Within r²SCAN, MnCu8Ga2 [C2/m] is found to have a Mn 3d orbital occupancy per atom of 5.6, a band center ε_3d − EF of occupied Mn states of -3.37 eV, a Cu 3d orbital occupancy per atom of 9.7, a band center ε_3d − EF of occupied Cu states of -3.40 eV, a Ga 4s orbital occupancy per atom of 1.3 and a band center ε_4s − EF of occupied Ga states of -7.15 eV.
Within r²SCAN, RbLa2NbO6 [C2/m] is found to have a Nb 4d orbital occupancy per atom of 2.6, a Nb 4d-band center vs. VBM (occupied states) of -3.05 eV, an O 2p orbital occupancy per atom of 4.8 and an O 2p-band center vs. VBM (occupied states) of -1.55 eV.
Within r²SCAN, GaInCaBa [F-43m] is found to have a Ga 4s orbital occupancy per atom of 1.7, a band center ε_4s − EF of occupied Ga states of -5.59 eV, a Ga 4p orbital occupancy per atom of 2.6 and a band center ε_4p − EF of occupied Ga states of -1.20 eV.
ScHf4Al [C2/m] was studied in r²SCAN, where its Sc 3d orbital occupancy per atom equals 1.8, its band center ε_3d − EF of occupied Sc states equals -1.39 eV, its Hf 5d orbital occupancy per atom equals 3.1, its band center ε_5d − EF of occupied Hf states equals -1.44 eV, its Al 3p orbital occupancy per atom equals 2.5 and its band center ε_3p − EF of occupied Al states equals -2.41 eV.
MnCePb2O6 [C2/m] was studied in r2SCAN+U, where its Ce 4f orbital occupancy per atom equals 0.9, its Ce 4f-band center vs. VBM (occupied states) equals -1.98 eV, its Mn 3d orbital occupancy per atom equals 4.8, its Mn 3d-band center vs. VBM (occupied states) equals -4.13 eV, its O 2p orbital occupancy per atom equals 4.8 and its O 2p-band center vs. VBM (occupied states) equals -2.56 eV.
C16H24CoN2O14S2 [P-1] was studied in r2SCAN+rVV10, where its C 2p orbital occupancy per atom equals 2.6, its C 2p-band center vs. VBM (occupied states) equals -5.85 eV, its O 2p orbital occupancy per atom equals 4.7, its O 2p-band center vs. VBM (occupied states) equals -5.10 eV, its S 3p orbital occupancy per atom equals 3.8 and its S 3p-band center vs. VBM (occupied states) equals -3.62 eV.
ThPbRa2O6 [R-3] was studied in r²SCAN, where its Pb 6s orbital occupancy per atom equals 1.0, its Pb 6s-band center vs. VBM (occupied states) equals -6.53 eV, its Pb 6p orbital occupancy per atom equals 1.0, its Pb 6p-band center vs. VBM (occupied states) equals -3.09 eV, its Th 6d orbital occupancy per atom equals 1.6 and its Th 6d-band center vs. VBM (occupied states) equals -2.45 eV.
Within r²SCAN, TiSrSi2O7 [Cmcm] is found to have a Ti 3d orbital occupancy per atom of 2.0, a Ti 3d-band center vs. VBM (occupied states) of -2.22 eV, a Si 3p orbital occupancy per atom of 0.9, a Si 3p-band center vs. VBM (occupied states) of -4.60 eV, an O 2p orbital occupancy per atom of 5.1 and an O 2p-band center vs. VBM (occupied states) of -2.43 eV.